Within r2SCAN+rVV10, ClOY [R3̄m, no. 166] is found to have a band gap pressure coefficient of -29.1 meV/GPa, a calculated band gap volume deformation potential of 0.98 eV, a calculated a_V (lowest direct gap) of -0.68 eV and a K of 33.8 GPa.
Within r2SCAN+rVV10, Fm-3m Al(100) on I4/mmm Sr2ZnN2(001) (remark: this method failed a lab check: work of separation) is found to have a work of separation (WoS) of 0.966 J/m².
ordered Al₀.₈Ga₀.₂ [I4/m, no. 87] (at the lattice parameters of Al₄Si) was studied in PBEsol, where its lowest zone-center optical phonon frequency (negative if imaginary) equals 150.6 1/cm.
H₅SrTi [Pnma, no. 62] was studied in r2SCAN, where its B/G equals 1.60, its longitudinal sound velocity equals 5.31 km/s, its v_t equals 3.10 km/s, its Debye sound velocity v_D equals 3.44 km/s, its T_Debye equals 465 K and its glass limit of κ_lat equals 1.3 W/m-K.
Ag₃FO₄Se [P4̄3m, no. 215] was studied in r2SCAN, where its mean energy of the longitudinal polar phonons equals 34 meV.
Within HSE06, Dy10TiSi9O34 [Cm] (remark: 4f levels left out) is found to have a calculated band gap in the presence of spin-orbit coupling of 4.89 eV.
Bi₃Sr₄ [I4̄3d, no. 220] was studied in r2SCAN+rVV10, where its interband imaginary permittivity ε″ at 3 eV equals 8.5 and its interband imaginary permittivity ε″ at 5 eV equals 8.0.
Within r2SCAN, CrNa₃S₆Ti₂ [C2/m, no. 12] is found to have an EFG V_zz (Cr) of -1.07 ×10²¹ V/m², a η_Q(Cr) of 0.88, a modulus of the chromium nuclear quadrupole coupling e²Qq/h of 3.87 MHz, a frequency of the uppermost Cr NQR line of 2.17 MHz, an EFG V_zz (Ti) of 1.07 ×10²¹ V/m² and a η_Q(Ti) of 0.23.
Sr6BiO8 [Fm-3m] was studied in r2SCAN, where its shear elastic modulus equals 51.0 GPa, its Young's modulus equals 128 GPa, its Poisson ratio equals 0.25, its density equals 5.33 g/cm^3, its K equals 85.7 GPa and its universal anisotropy equals 0.03.
HfScTe₄ [P2/m, no. 10] was studied in rVV10, where its lowest zone-center optical phonon frequency (negative if imaginary) equals 65.87 1/cm.
As₃Ti₄ [I4̄3d, no. 220] was studied in r2SCAN, where its modulus of the arsenic nuclear quadrupole coupling e²Qq/h equals 40.2 MHz and its frequency of the uppermost As NQR line equals 20.1 MHz.
C₂₈H₂₀CoN₈O₁₂ [C2, no. 5] was studied in r2SCAN+rVV10, where its electron m* (∥ c) equals 8.2 mₑ and its electron effective mass along the b axis equals 26 mₑ.
BaFNaTe [P4/nmm, no. 129] was studied in r2SCAN+rVV10, where its bulk modulus K equals 37 GPa.
MnTe₃Zn₂ [Cc, no. 9] was studied in r2SCAN+rVV10 and PBEsol+U, where its elastic tensor component C44 equals 16.7 GPa, its elastic tensor component C55 equals 17.0 GPa, its elastic tensor component C66 equals 21.4 GPa, its elastic tensor component C15 equals 6.6 GPa, its elastic tensor component C25 equals -6.0 GPa and its elastic tensor component C35 equals 0.2 GPa.
CeNiGe [P63/mmc] was studied in r2SCAN, where its formation enthalpy equals -0.75 eV per atom.
Within HSE06, KSTl [P2₁/m, no. 11] is found to have a calculated direct gap E_g^dir of 2.42 eV, a calculated band gap in the presence of spin-orbit coupling of 2.10 eV and a calculated direct gap E_g,dir with spin-orbit coupling included of 2.33 eV.